C₈H₁₈N₄O₄ (P2₁/c) by r²SCAN+rVV10 → energy separation ΔE to the next valence band 0.00 eV
NH₄PbI₃ (Pnma) by hybrid DFT (HSE06) → calculated Eg^dir 3.18 eV, calculated Eg (with SOC) 2.44 eV, calculated smallest same-k valence-to-conduction gap with SOC 2.46 eV
Li₂PtPoO₆ (Pnn2) by DFT (r2SCAN) → energy separation ΔE to the next valence band 0.00 eV
VCd3 (Pm-3m) by MS0 (remark: doubtful: the cell isn't fully relaxed) → magnetization M 0.7 μB/atom
stannite-type Cu₂HgSnTe₄, nitrogen-for-tellurium substitution (NTe) by hybrid DFT (HSE06) → (0/-1) acceptor level above the valence band 0.02 eV, (0/-1) acceptor level below the conduction band 0.36 eV
KErTe₂ (R-3m) by r²SCAN+rVV10 (remark: 4f moments left out) → magnetization M 0.0 μB/atom
SrY₂O₄ (Fd-3m), electron carriers by r²SCAN + SOC → thermopower at 600 K for a doping level of 1e+18 cm⁻³ -488 μV/K, thermopower at 600 K for a doping level of 1e+19 cm⁻³ -293 μV/K, thermopower at 600 K for a doping level of 1e+20 cm⁻³ -125 μV/K, thermopower at 600 K for a doping level of 1e+21 cm⁻³ -67 μV/K
C₁₆H₁₃ClN₂O₃ (Cc) by r²SCAN + SOC → VB spin splitting 0.00 meV, conduction-band spin splitting 0.00 meV
Pd₃VTe₄ (R3m) by r²SCAN+rVV10 → density of states at the Fermi energy 0.43 per eV per atom
Nb₄C₂AsS (P-6m2) by DFT (r2SCAN) → atomic volume 14 A^3/atom
Pt₆AuZn₅ (Immm) by DFT (r2SCAN) → L* 80, a* (CIELAB colour) 0.00, b* value 4, C* 4
(010) Rh₅Ge₃ surface (Pbam), terminated by RhGe over Rh and, on the other side, terminated by Rh over Ge by DFT (r2SCAN) → avg. surface energy γs 1.77 J m-2, mean surface stress (fxx + fyy)/2 (tension positive) 2.2 N/m
Pd₆S (P-31c) by DFT (r2SCAN) → magnetization M 0.0 μB/atom
Sc₅Ru₃ (P6₃/mcm) by DFT (r2SCAN) → zz component of the Ru electric-field-gradient tensor in its principal axis system -11.0 ×10²¹ V/m², EFG asymmetry (Ru) 0.06, Ru quadrupolar coupling magnitude 122 MHz, highest zero-field quadrupole resonance frequency of the Ru nuclei 36.6 MHz
Ruddlesden-Popper Sr₂MnO₄ by PBEsol+U → optical dielectric constant 6.27, lowest optical phonon frequency at Γ 129 cm⁻¹, ω_max(Γ) with LO–TO splitting 719 cm⁻¹, ω_min of the polar optical modes 178 cm⁻¹, birefringence in the static limit 1.22
Ti3HfC2N2 (Cmmm) by r²SCAN+SOC → calculated energy band gap 0.0 eV
C₉H₁₀NO₉Tb (P-1) by hybrid DFT (HSE06) (remark: 4f levels left out) → calculated energy band gap 3.8 eV
thortveitite-type Sc₂Si₂O₇, scandium-on-silicon antisite (ScSi) by r²SCAN with HSE06 band edges → (+1/0) donor level below the conduction band 6.21 eV, (0/-1) acceptor level above the valence band 1.27 eV, (0/-1) acceptor level below the conduction band 5.12 eV
(010) NbTe₃ surface (Cmcm) by r²SCAN+rVV10 → surface energy σ 0.2 J m-2
FePa(PO4)2 (P-1) by r²SCAN+U → maximum local spin magnetic moment μ_spin within a sphere 3.51 μ_B
LaCuOSe (P4/nmm), terbium-for-lanthanum substitution (TbLa), in the growth regime where the defect forms most readily by r²SCAN with HSE06 band edges → formation energy (charge 0, Fermi level at VBM) 0.16 eV
KNaMg₂Sb₂ (P4mm) by r²SCAN+rVV10 → calculated energy band gap 1.5 eV
CsYbGeTe₃ (Cmcm) by r²SCAN+rVV10 → Cs 5p orbital occupancy per atom 6.0, normalized first moment of the occupied Cs 5p projected density of states about EF -9.29 eV, Yb 5d orbital occupancy per atom 1.6, Yb 4f orbital occupancy per atom 13.6, normalized first moment of the occupied Yb 4f projected density of states about EF -0.54 eV, Ge 4s orbital occupancy per atom 1.7
SrPtGa₃ (I4mm), silver-for-platinum substitution (AgPt), 1 of 5 replaced by DFT (r2SCAN) → a 4.379 Å, length of lattice vector c 10.74 Å, doped-site bond distance d_avg, averaged over the 5 nearest neighbours 2.636 Å, change in average atomic volume 0.849 %